Calculated properties

SevenNet-0 (machine-learned potential) predicts that tetragonal Mg₅S₄Te (I4̄m2, No. 119) has a conventional cell volume of 501.0 Å³, a number of formula units Z of 2 and a volume per atom of 25.05 Å³.
r2SCAN gives tetragonal Th₂Cu (I4/mcm, No. 140) a conventional cell volume of 305.6 Å³, a number of atoms in the cell of 12 and a volume per atom of 25.47 Å³.
BLYP gives tetragonal Pb₃HgS₄ (P4/mmm, No. 123) a conventional cell volume (Z = 1) of 224.7 Å³ and a volume per atom of 28.08 Å³.
revTPSS predicts that wurtzite AlN (P63mc) has a conventional cell volume (Z = 2) of 42.02 Å³ and a volume per atom of 10.51 Å³.
PET-OMat-S+D3(BJ) (machine-learned potential) gives trigonal Be₂HgZnTe₄ (P3m1, No. 156) a conventional cell volume of 211.0 Å³ and a number of formula units Z of 1.
PET-OMat-S (machine-learned potential) gives L12 ZnPt3 (Pm-3m) a conventional cell volume (4 atoms) of 60.58 Å³ and a volume per atom of 15.15 Å³.
r2SCAN+U predicts that orthorhombic Ga₂CrO₅ (Pnnm, No. 58) has a conventional cell volume (Z = 4) of 397.8 Å³.
r2SCAN predicts that LaAuGa (Imm2) has a conventional cell volume of 278.6 Å³, a number of atoms in the cell of 12 and a volume per atom of 23.22 Å³.
r2SCAN predicts that orthorhombic Ta₅Si₁₁ (C222, No. 21) has a conventional cell volume of 1384 Å³ and a number of formula units Z of 6.
r2SCAN gives trigonal ScTaBe₂B₂ (P3̄m1, No. 164) a conventional cell volume (6 atoms) of 64.56 Å³ and a volume per atom of 10.76 Å³.
EAM (force field) gives monoclinic AgCu₄ (C2/m, No. 12) a conventional cell volume of 130.4 Å³ and a number of formula units Z of 2.
r2SCAN+D4 predicts that cubic Y₂O₃ (Ia3̄, No. 206) has a conventional cell volume (Z = 16) of 1187 Å³ and a volume per atom of 14.84 Å³.